Sc3O (space group P63/mcm), (10-10) surface, ending in Sc over ScO by r2SCAN → surface energy 1.47 J/m2
GaAuPt6 (space group P4/mmm) by r2SCAN → volume 15.4 Å³/atom
MoN (space group P63/mmc), dilute Sn dopant by r2SCAN (remark: it replaces Mo) → heat of solution at saturation 3.80 eV, change of volume 7.8 Å³ per solute atom
defect chalcopyrite ZnGa2Te4 (space group I-4) by r2SCAN and r2SCAN+rVV10 → refractive indices for light polarised (across c) 3.004, refractive indices for light polarised (along c) 3.028
a-Zr0.7B0.3O1.35N0.34 on top of 4H-SiC by r2SCAN with hybrid band edges (remark: a learned potential made the glass) → hole barrier 1.301 eV
Pb3CaCs4F12 (space group Im-3m) by r2SCAN shifted to the HSE06 gap + spin-orbit coupling → onset of direct absorption at 10 per μm 4.62 eV, direct absorption at 589 nm 0.00 per μm, efficiency of an ideal solar cell 0.5 μm thick by direct absorption 0.7 %
NbFeMg30O32 (space group P4/mmm) by r2SCAN+U shifted to the HSE06 gap → calculated onset above band gap 0.04 eV, onset of direct absorption at 10 per μm 6.66 eV, direct absorption at 589 nm 0.00 per μm, efficiency of an ideal solar cell 0.5 μm thick by direct absorption 3.2 %
Mg2S2O7 (space group P-1) by r2SCAN → elastic constant (C11) 90.3 GPa, elastic constant (C12) 59.0 GPa, elastic constant (C13) 54.4 GPa, elastic constant (C22) 102 GPa, elastic constant (C23) 61.2 GPa, elastic constant (C33) 158 GPa
Sn4Cu2La3 (space group C2/m), lattice fixed to that of La3Au2Sn4 by r2SCAN+rVV10 → density of states within about 0.2 eV of the Fermi level 0.412 states/eV per atom
AlAg5 (space group Cm) by r2SCAN → absorption of a small sphere in water (400 to 700 nm) 22 μm²/μm³, absorption of a small sphere in water (700 to 1350 nm) 2.1 μm²/μm³
GaIn6As7 (space group I-4m2), neutral Li in an interstitial position, 28-atom host supercell, chemical potentials taken from the elemental phases by optB88-vdW (remark: doubtful: it includes the strain energy of another functional's geometry) → formation energy 0.02 eV
CaGe4O9 (space group C2) by r2SCAN → elastic constant (C11) 188 GPa, elastic constant (C12) 80.0 GPa, elastic constant (C13) 99.6 GPa, elastic constant (C22) 184 GPa, elastic constant (C23) 94.0 GPa, elastic constant (C33) 255 GPa
Zn5Sr2Ge3 (space group Cmm2), Al replacing Zn (next to 1 Ge and 4 Zn), sublattice concentration 1/15 by r2SCAN+SOC (remark: doubtful) → substitution energy -0.01 eV
Mn3B4 (space group Immm) by r2SCAN → formation energy -0.41 eV/atom [experimental value: formation enthalpy = -236.4 kJ/mol (orthorhombic, 298 K)]
Pt7HoSi2 (space group I4/mmm) by r2SCAN → product of λ and the phonons' mean square energy 72.3 meV², logarithmic mean energy of the phonons that couple in r2SCAN 14.0 meV
glassy silicon aluminum oxynitride (Si0.64Al0.36O0.693N0.751) by r2SCAN+rVV10 (remark: a learned potential made the glass) → density 2.92 g/cm³